{"formula": "Pd8Al2Ge", "sg": "C2/m", "xc": "r2SCAN", "4d orbital population per Pd atom (occupied states)": 9.4, "centre of gravity of the occupied Pd 4d states with respect to the Fermi energy [eV]": -2.97, "3p orbital population per Al atom (occupied states)": 1.9, "centre of gravity of the occupied Al 3p states with respect to the Fermi energy [eV]": -3.86, "4s orbital population per Ge atom (occupied states)": 1.4, "centre of gravity of the occupied Ge 4s states with respect to the Fermi energy [eV]": -9.38}